Calculated properties

| Compound | Symmetry | Functional | Valence-band separation Ev1 − Ev2 [eV] |
|---|---|---|---|
| SrLa₂Te₄ (strontium lanthanum telluride) | Imma, #74 | r2SCAN+rVV10 | 0.00 |
| RbTaOCl₄ | C2, #5 | r2SCAN+rVV10 | 0.03 |
| C₁₆H₁₇BrClNO₂ | P-1, #2 | r2SCAN+rVV10 | 0.04 |
| RhSbSe | P213 | r²SCAN | 0.25 |
| InTe | R3m | r2SCAN+rVV10 | 0.98 |
| WTeO₆ | Fm-3m, #225 | r²SCAN | 0.00 |
| TlPbI3 | Cmcm | r2SCAN+rVV10 | 0.10 |
| C₂₈H₃₄N₄ | P-1, #2 | r2SCAN+rVV10 | 0.14 |
| C₁₀H₁₀ClNO₄ | P2₁/m, #11 | r2SCAN+rVV10 | 0.00 |
| Mg₃PN | Pnma, #62 | r²SCAN | 0.01 |
| C13H12ClNO | P-1 | r2SCAN+rVV10 | 0.01 |
| C₁₆H₁₂Cl₂N₂S₃ | C2/c, #15 | r2SCAN+rVV10 | 0.02 |